Computed values

Within DFT (r2SCAN), Gd$_{4}$B$_{4}$O$_{11}$F$_{2}$ in C2/c is found to have a net moment of 0.00 μB/formula unit.
Mn$_{5}$Au$_{3}$ in P4/mmm was studied in DFT-PBEsol (remark: not the ground state), where its net moment equals 17.39 μB/formula unit.